| Crystal | Method | Remark | Result |
|---|---|---|---|
| Pt₃Sb on top of a-Al₂O₃ | r²SCAN | a learned potential made the glass | vacuum WF of the gate electrode with the dielectric removed 4.70 eV; W_sep (unrelaxed) 0.347 J m⁻² |
| crystalline Tc on top of a-ZrO₂, with 4.5 interfacial O atoms per nm² | r²SCAN | a learned potential made the glass | vacuum WF of the gate electrode with the dielectric removed 5.442 eV; W_sep (unrelaxed) 2.375 J m⁻² |
| crystalline Ni₃Os on top of a-ZrO₂ | r²SCAN | a learned potential made the glass | vacuum WF of the gate electrode with the dielectric removed 5.134 eV; W_sep (unrelaxed) 1.696 J m⁻² |
| crystalline MoNi on top of a-HfO₂, with 2 interfacial O atoms per nm² | r²SCAN | a learned potential made the glass | vacuum WF of the gate electrode with the dielectric removed 4.784 eV; W_sep (unrelaxed) 2.902 J m⁻² |
| CaZr on amorphous Al2O3 | r²SCAN | a learned potential made the glass | vacuum WF of the gate electrode with the dielectric removed 2.81 eV; W_sep (unrelaxed) 2.64 J m⁻² |
| Pt₃Sb on top of a-HfO₂ | r²SCAN | a learned potential made the glass | vacuum WF of the gate electrode with the dielectric removed 4.77 eV; W_sep (unrelaxed) 0.720 J m⁻² |
| crystalline HfNbN₂ on top of a-HfSiO₄, with 2 interfacial O atoms per nm² | r²SCAN | a learned potential made the glass | vacuum WF of the gate electrode with the dielectric removed 4.713 eV; W_sep (unrelaxed) 2.774 J m⁻² |
| Tc₃Si on top of a-Al₂O₃ | r²SCAN | a learned potential made the glass | vacuum WF of the gate electrode with the dielectric removed 4.255 eV; W_sep (unrelaxed) 1.551 J m⁻² |
| Ba₃Rh on top of a-HfSiO₄ | r²SCAN | a learned potential made the glass | vacuum WF of the gate electrode with the dielectric removed 2.261 eV |
| IrPb on top of a-ZrO₂ | r²SCAN | a learned potential made the glass | vacuum WF of the gate electrode with the dielectric removed 3.869 eV; W_sep (unrelaxed) 0.190 J m⁻² |
| crystalline NiRh on amorphous HfO2 with 7 O/nm² between them | r²SCAN | a learned potential made the glass | vacuum WF of the gate electrode with the dielectric removed 6.176 eV; W_sep (unrelaxed) 1.985 J m⁻² |
| crystalline CuRu on amorphous ZrO2 with 4.5 O/nm² between them | r²SCAN | a learned potential made the glass | vacuum WF of the gate electrode with the dielectric removed 5.937 eV; W_sep (unrelaxed) 2.224 J m⁻² |